When AgZrZn2 (space group Amm2) is calculated with DFT (PBEsol), the Hill-averaged Poisson ratio is 0.321, the polycrystalline longitudinal sound velocity is 4.512 km/s, the transverse acoustic velocity v<sub>T</sub> in polycrystalline form is 2.318 km/s and the Debye characteristic temperature from elastic data is 303.2 K.

When Mn<sub>3</sub>CaN<sub>3</sub> (space group P2<sub>1</sub>/m) is calculated with DFT (r2SCAN), the d ln M/d ln V is 0.80 and the modulus of hydrostatic compression is 101 GPa.